Crystal; Space group; Functional; Remark; Result
LiTlC4; Immm; r2SCAN+rVV10; -; "unit cell volume 343.2 Å³; number of formula units Z 4"
Al3CrLa3Ge2; #189; GGA-PBEsol; -; "cell volume V 196.5 Å³; number of formula units Z 1"
TaRuAgO5; #29; r²SCAN; -; unit cell volume (32 atoms) 389.4 Å³
ZnPbSTe; #160; LDA; -; "cell volume (hexagonal axes, Z = 3) 340.5 Å³; volume per atom 28.37 Å³"
Zn2SSe; #115; PBEsol+U; -; "cell volume V 83.26 Å³; number of formula units Z 1; volume per atom 20.82 Å³"
Co2Mo3Fe9; #38; r²SCAN; doubtful; cell volume V (Z = 2) 348.1 Å³
AuRbBr2; #121; r2SCAN+rVV10; -; "conventional cell volume 526.9 Å³; number of atoms in the cell 16"
ZrS; P4/nmm; r²SCAN; -; "unit cell volume (Z = 2) 72.02 Å³; volume per atom 18.00 Å³"
CS2; #60; LDA; -; "unit cell volume 268.7 Å³; number of formula units Z 4"
VBi9O16; #81; r²SCAN; -; "volume of the unit cell 431.1 Å³; number of atoms in the cell 26"
Bi4Ca3Sr2; #14; r2SCAN+rVV10; -; "cell volume V (18 atoms) 604.1 Å³; volume per atom 33.56 Å³"
Hf2S; #194; PET-MAD-S 1.6 (machine-learned potential); -; "volume of the unit cell (Z = 2) 116.5 Å³; volume per atom 19.42 Å³"
C7H8IN; #19; r2SCAN+rVV10; -; cell volume (Z = 4) 730.3 Å³
Co3MgO6; #12; r2SCAN+U; -; unit cell volume (20 atoms) 195.6 Å³
Eu2SF2; #164; r²SCAN; -; unit-cell volume (Z = 1) 99.85 Å³
La2CoIr3B4C2; C222; r²SCAN; -; "unit cell volume (Z = 2) 306.7 Å³; volume per atom 12.78 Å³"
PbAs; #12; r2SCAN+rVV10; -; "unit-cell volume 719.3 Å³; number of atoms in the cell 24"
Al2Zn2Y; #139; r²SCAN; -; conventional cell volume (Z = 2) 181.4 Å³
TaTiGe2; #123; r²SCAN; -; "unit cell volume 64.35 Å³; number of formula units Z 1"
ZnCdMg2O4; #160; rVV10; -; "cell volume (hexagonal axes) 259.4 Å³; number of formula units Z 3"
BaHfSb2; C2/m; SevenNet-l3i5 (machine-learned potential); -; "cell volume (8 atoms) 259.4 Å³; volume per atom 32.42 Å³"
AlGdO3; #167; HSE; -; unit cell volume (hexagonal axes, 30 atoms) 308.0 Å³
Sn3ZnZr5; #193; r²SCAN; -; "unit cell volume 383.8 Å³; number of atoms in the cell 18"
ZrSiO4; #119; SevenNet-0 (machine-learned potential); -; "cell volume (Z = 2) 143.3 Å³; volume per atom 11.94 Å³"
GeSi2; #119; Tersoff (force field); -; "unit-cell volume 250.2 Å³; number of formula units Z 4; volume per atom 20.85 Å³"
GeSi3O8; #65; rigid-ion Morse (force field); -; "cell volume 206.7 Å³; number of atoms in the cell 24"
CuLaTe; #187; HSE; -; "unit-cell volume 73.37 Å³; number of formula units Z 1"
B6Bi; R-3m; PBEsol+D3(BJ); -; cell volume (hexagonal axes, Z = 6) 436.6 Å³
YScN2; #5; GGA-PBE; -; "unit-cell volume 315.7 Å³; number of atoms in the cell 24"
MnCo; Pnma; r²SCAN; -; "unit cell volume 80.61 Å³; number of atoms in the cell 8"
Al5CoMoTi; #123; EAM (force field); -; "unit cell volume 129.0 Å³; number of formula units Z 1; volume per atom 16.12 Å³"
TeSe; #3; rVV10; -; unit cell volume (Z = 3) 187.4 Å³